Calculated properties

K<sub>3</sub>Ac<sub>2</sub>PuS<sub>6</sub> (space group C2/m) | r2SCAN+rVV10 shifted to the HSE06 gap | refractive index at 589 nm (nearly perpendicular to the ab plane): 1.97 | refractive index at 589 nm (at 3° from a): 2.09 | refractive index at 589 nm (along b): 2.10
TlInP<sub>2</sub>S<sub>6</sub> (space group P-1) | r2SCAN+rVV10 shifted to the HSE06 gap | refractive index at 589 nm (at 23° from b): 2.47 | refractive index at 589 nm (at 11° from a): 2.72 | refractive index at 589 nm (at 30° from c): 2.80
C<sub>13</sub>H<sub>7</sub>ClF<sub>3</sub>NO<sub>2</sub>S (space group P-1) | r2SCAN+rVV10 shifted to the HSE06 gap | refractive index at 589 nm (at 34° from a): 1.70 | refractive index at 589 nm (at 30° from b): 1.91 | refractive index at 589 nm (at 29° from c): 2.19
KCoZrS<sub>3</sub> (space group Cmcm) | r2SCAN shifted to the HSE06 gap | refractive index at 589 nm (along a): 2.92 | refractive index at 589 nm (along b): 2.58 | refractive index at 589 nm (along c): 3.36
CuTaSe<sub>3</sub> (space group Pnma) | r2SCAN shifted to the HSE06 gap | refractive index at 589 nm (along a): 3.12 | refractive index at 589 nm (along b): 2.71 | refractive index at 589 nm (along c): 3.82
AgV<sub>3</sub>O<sub>8</sub> (space group P2<sub>1</sub>/m) | r2SCAN shifted to the HSE06 gap | refractive index at 589 nm (nearly perpendicular to the bc plane): 2.45 | refractive index at 589 nm (along b): 2.61 | refractive index at 589 nm (at 6° from c): 2.84
silver aluminum sulfide (space group Pna2<sub>1</sub>) | r2SCAN shifted to the HSE06 gap | refractive index at 589 nm (along a): 2.32 | refractive index at 589 nm (along b): 2.36 | refractive index at 589 nm (along c): 2.37; vs measured: AgAlS2 (chalcopyrite, I-42d): refractive index 2.3
ErWB<sub>4</sub> (space group Pbam) | r2SCAN shifted to the HSE06 gap | refractive index at 589 nm (along a): 3.56 | refractive index at 589 nm (along b): 4.15 | refractive index at 589 nm (along c): 3.77
Cs<sub>2</sub>CeSc<sub>2</sub>Se<sub>6</sub> (space group C2/m) | r2SCAN+rVV10 shifted to the HSE06 gap | refractive index at 589 nm (perpendicular to the ab plane): 2.36 | refractive index at 589 nm (along b): 2.84 | refractive index at 589 nm (along a): 2.85
K<sub>3</sub>Bi<sub>3</sub>TiS<sub>8</sub> (space group R-3m) | r2SCAN+rVV10 shifted to the HSE06 gap | refractive index at 589 nm (across c): 4.92 | refractive index at 589 nm (along c): 2.58
lanthanum diphosphide (space group P2<sub>1</sub>/c) | r2SCAN shifted to the HSE06 gap | refractive index at 589 nm (at 33° from c): 3.99 | refractive index at 589 nm (at 17° from a): 4.13 | refractive index at 589 nm (along b): 4.54
LiSm<sub>2</sub>MnS<sub>5</sub> (space group Cmc2<sub>1</sub>) | r2SCAN shifted to the HSE06 gap | refractive index at 589 nm (along a): 2.74 | refractive index at 589 nm (along b): 2.54 | refractive index at 589 nm (along c): 2.53
Sr<sub>2</sub>BiAuO<sub>6</sub> (space group C2/m) | r2SCAN shifted to the HSE06 gap | refractive index at 589 nm (at 17° from a): 2.09 | refractive index at 589 nm (along b): 2.28 | refractive index at 589 nm (at 39° from c): 2.38
Au3Sb2F18 (space group P21/c) | r2SCAN+rVV10 shifted to the HSE06 gap | refractive index at 589 nm (nearly perpendicular to the bc plane): 1.61 | refractive index at 589 nm (along b): 1.81 | refractive index at 589 nm (at 8° from c): 1.85
YCu<sub>3</sub>Se<sub>3</sub> (space group R-3) | r2SCAN shifted to the HSE06 gap | refractive index at 589 nm (across c): 3.39 | refractive index at 589 nm (along c): 3.69
Rb<sub>2</sub>LiUSe<sub>4</sub> (space group P2/m) | r2SCAN+rVV10 shifted to the HSE06 gap | refractive index at 589 nm (at 45° from c): 2.36 | refractive index at 589 nm (at 28° from a): 2.72 | refractive index at 589 nm (along b): 2.81
Rb3Na2ReO6 (space group C2/m) | r2SCAN shifted to the HSE06 gap | refractive index at 589 nm (at 32° from a): 1.94 | refractive index at 589 nm (along b): 1.97 | refractive index at 589 nm (at 47° from c): 1.97
K<sub>2</sub>BO<sub>3</sub> (space group P6<sub>3</sub>/mmc) | r2SCAN shifted to the HSE06 gap | refractive index at 589 nm (across c): 3.00 | refractive index at 589 nm (along c): 1.49
K2AgPaSe4 (space group P2/m) | r2SCAN+rVV10 shifted to the HSE06 gap | refractive index at 589 nm (along b): 2.66 | refractive index at 589 nm (nearly perpendicular to the ab plane): 2.52 | refractive index at 589 nm (at 8° from a): 3.55
RbMn<sub>2</sub>PuCl<sub>8</sub> (space group R32) | r2SCAN+U+rVV10 shifted to the HSE06 gap | refractive index at 589 nm (across c): 1.69 | refractive index at 589 nm (along c): 1.72
C22H27Cl2NPb (space group C2) | r2SCAN+rVV10 shifted to the HSE06 gap | refractive index at 589 nm (at 21° from c): 1.79 | refractive index at 589 nm (along b): 1.82 | refractive index at 589 nm (at 63° from a): 1.83
CdSbAt (space group P2<sub>1</sub>/m) | r2SCAN+rVV10 shifted to the HSE06 gap | refractive index at 589 nm (perpendicular to the ab plane): 3.16 | refractive index at 589 nm (along a): 3.30 | refractive index at 589 nm (along b): 3.44
C3H8AgN5O2 (space group P21) | r2SCAN+rVV10 shifted to the HSE06 gap | refractive index at 589 nm (along a): 1.66 | refractive index at 589 nm (along b): 1.87 | refractive index at 589 nm (perpendicular to the ab plane): 1.98
K3AcNp2Se6 (space group C2/m) | r2SCAN+rVV10 shifted to the HSE06 gap | refractive index at 589 nm (at 32° from c): 2.30 | refractive index at 589 nm (along b): 2.71 | refractive index at 589 nm (at 48° from a): 2.99
LiTlPbCl6 (space group P-31c) | r2SCAN+rVV10 shifted to the HSE06 gap | refractive index at 589 nm (across c): 2.12 | refractive index at 589 nm (along c): 2.11
YbWN<sub>3</sub> (space group C2/c) | r2SCAN shifted to the HSE06 gap | refractive index at 589 nm (at 17° from a): 2.60 | refractive index at 589 nm (at 13° from b): 2.61 | refractive index at 589 nm (at 34° from c): 2.71
CrZr<sub>6</sub>I<sub>12</sub> (space group R-3) | r2SCAN+rVV10 shifted to the HSE06 gap | refractive index at 589 nm (across c): 3.12 | refractive index at 589 nm (along c): 3.05
MgMoN2 (space group P63/mmc) | r2SCAN shifted to the HSE06 gap | refractive index at 589 nm (across c): 3.95 | refractive index at 589 nm (along c): 2.81
C3H7CdNO6 (space group Pna21) | r2SCAN+rVV10 shifted to the HSE06 gap | refractive index at 589 nm (along a): 1.60 | refractive index at 589 nm (along b): 1.60 | refractive index at 589 nm (along c): 1.61
cesium bismuth bromide perovskite | r2SCAN+rVV10 shifted to the HSE06 gap | refractive index at 589 nm (across c): 2.19 | refractive index at 589 nm (along c): 2.20
Rb3Bi2ScSe6 (space group C2/m) | r2SCAN+rVV10 shifted to the HSE06 gap | refractive index at 589 nm (perpendicular to the ab plane): 2.78 | refractive index at 589 nm (along a): 3.40 | refractive index at 589 nm (along b): 3.40
tungsten dioxydibromide (space group Cc) | r2SCAN+rVV10 shifted to the HSE06 gap | refractive index at 589 nm (along b): 2.42 | refractive index at 589 nm (along c): 2.64 | refractive index at 589 nm (perpendicular to the bc plane): 3.56